Computed values

| Crystal | Symmetry | Functional | Result |
|---|---|---|---|
| rhombohedral ZrMo5VN7 | R3m | MACE-MPA-0 (machine-learned potential) | unit cell volume (hexagonal axes) 450.2 Å³; number of atoms in the cell 42 |
| YAu3S3 | Pccm | r2SCAN+rVV10 | unit cell volume (42 atoms) 1103 Å³; volume per atom 26.27 Å³ |